compound & space group & method & result \\
\hline
triclinic Rh4La6Ca & P1 & DFT (r2SCAN) & plasma energy 1.71 eV; rms band velocity at the Fermi level 2.22 ×10⁵ m/s; figure of merit ρ0λ 40.5 ×10⁻¹⁶ Ω m²; minimum plasma frequency 1.60 eV; maximum plasma frequency 1.81 eV; ρ0λ along the best axis 37.3 ×10⁻¹⁶ Ω m² \\
rhombohedral GaRh2Ba & R-3m & DFT (r2SCAN) & dip position in the reflection spectrum 570 nm; dip reflectance 42 % \\